Simulation summary

| formula | space group | method | result |
|---|---|---|---|
| CrRh5Zn2 | I4/mmm, No. 139 | r²SCAN | interband ε2 (3 eV) 17; interband ε2 (5 eV) 5.5 |
| Sc5MgAs6 | C2/m, No. 12 | r²SCAN | interband ε2 (0.5 eV) 4.4; interband ε2 (0.75 eV) 22; interband ε2 (1 eV) 7.6; interband ε2 (1.25 eV) 10; interband ε2 (1.5 eV) 15; interband ε2 (2 eV) 11 |
| ordered Zr0.25Ti0.75 | Cmcm, No. 63 | r²SCAN | interband ε2 (0.5 eV) 46; interband ε2 (0.75 eV) 56; interband ε2 (1 eV) 47; interband ε2 (1.25 eV) 41; interband ε2 (1.5 eV) 33; interband ε2 (2 eV) 32 |
| Y3Ag4Sn2Si2 | Immm, No. 71 | r²SCAN | interband ε2 (0.5 eV) 32; interband ε2 (0.75 eV) 21; interband ε2 (1 eV) 16; interband ε2 (1.25 eV) 19; interband ε2 (1.5 eV) 23; interband ε2 (2 eV) 19 |
| Pd3S2 | R32, No. 155 | r²SCAN | interband ε2 (3 eV) 7.0; interband ε2 (5 eV) 4.0 |
| BaY2Si6 | P6/mmm, No. 191 | r²SCAN | interband ε2 (3 eV) 7.3; interband ε2 (5 eV) 8.8 |
| Sc4CoAl3 | P4/mmm, No. 123 | r²SCAN | interband ε2 (3 eV) 16; interband ε2 (5 eV) 6.7 |
| YGaSi | Imma | r²SCAN | interband ε2 (3 eV) 14; interband ε2 (5 eV) 9.4 |
| Pd5PtZn6 | Immm, No. 71 | r²SCAN | interband ε2 (3 eV) 8.4; interband ε2 (5 eV) 7.2 |
| Ta4GeC2N | P-6m2, No. 187 | r²SCAN | interband ε2 (3 eV) 14; interband ε2 (5 eV) 8.9 |
| SrZrSb2 | R-3m, No. 166 | r²SCAN+rVV10 | interband ε2 (3 eV) 11; interband ε2 (5 eV) 8.0 |
| Y2In3 | Cmce, No. 64 | r²SCAN | interband ε2 (0.5 eV) 48; interband ε2 (0.75 eV) 27; interband ε2 (1 eV) 23; interband ε2 (1.25 eV) 22; interband ε2 (1.5 eV) 19; interband ε2 (2 eV) 16 |
| TiW2Se2S4 | P3m1 | r²SCAN+rVV10 | interband ε2 (3 eV) 11; interband ε2 (5 eV) 10 |
| Y3Pd4Sn4 | Immm | r²SCAN | interband ε2 (3 eV) 11; interband ε2 (5 eV) 8.4 |
| Ba3In4Al2 | C2/m, No. 12 | r²SCAN | interband ε2 (0.5 eV) 26; interband ε2 (0.75 eV) 18; interband ε2 (1 eV) 17; interband ε2 (1.25 eV) 23; interband ε2 (1.5 eV) 16; interband ε2 (2 eV) 5.7 |
| LaAu2GaSi | P4/nmm | r²SCAN | interband ε2 (3 eV) 12; interband ε2 (5 eV) 7.2 |